Computed values

## delafossite LaCuO2, O_i center
r2SCAN with HSE06 band edges results
remark: further charges may be stable
ZPL position for hole capture by a center of charge -1: 2.05 eV
lattice reorganization energy λ (h⁺ capture, initial q = -1): 0.54 eV
photoluminescence peak energy for radiative recombination of a valence-band hole with the defect in charge state -1: 1.51 eV
emission bandwidth at room temperature for hole capture by a center of charge -1: 0.43 eV

## Sr2NiPdP2 in P-6m2
r2SCAN results
calculated VBM–CBM gap: 0.00 eV

## BiAlIrO6 in P-31c
r2SCAN results
remark: without LO-TO splitting
highest phonon wavenumber at q = 0 (without LO–TO splitting): 699 1/cm

## KNiAsCl6 in P312
r2SCAN+U+rVV10 results
K-site Vzz: -1.19 ×10²¹ V/m²
potassium electric field gradient (EFG) asymmetry parameter: 0.00
magnitude of the K quadrupole coupling constant: 1.74 MHz
highest ν_NQR(K): 0.868 MHz
Ni-site Vzz: 0.31 ×10²¹ V/m²
nickel electric field gradient (EFG) asymmetry parameter: 0.00

## NaNi3O6 in C2/m
r2SCAN+U results
net magnetization: 0.10 μ_B/atom

## Pm-3n Nb3Ge(100) on P63/mcm Ta5N6(10-10)
r2SCAN+rVV10 results
work of separation per unit area: 4.74 J/m²
shortest nearest-neighbour distance across the interface: 2.19 Å
contact potential difference Φ(Nb3Ge) − Φ(Ta5N6): -0.33 eV

## FeCo2NiN in P4/mmm
r2SCAN + SOC results
orbital moment of Ni for a-axis magnetisation: 0.057 Bohr magnetons
orbital moment of N for a-axis magnetisation: 0.002 Bohr magnetons

## C in place of Si at the interface of CoSi2(111) on Si(111), type B, 1.95×10¹⁴ per cm²
r2SCAN results
remark: another sort of site lies lower; a nearly equal site gives another shift; a lone dopant may differ; an idealized interface; this method failed its lab check
electron SBH: 0.46 eV
p-type SBH: 0.32 eV